Computed values

SrPtAs (Fdd2)
functional: MACE-MPA-0 (machine-learned potential)
atomic volume: 23.8 A^3/atom

CaLa2Te2 (P4/mbm)
functional: r2SCAN+rVV10
absolute local spin moment on La including SOC: 0.14 Bohr magnetons

La4GeBiN (Cmcm)
functional: r2SCAN+rVV10
enthalpy of formation: -1.11 eV/atom

pyroxmangite (MnSiO₃), V_Si⁰, 2i site at (0.24, 0.29, 0.93), Si-rich conditions
functional: r2SCAN+U
remark: ends as Mn on Si's site beside a vacancy of Mn
E_f: 8.42 eV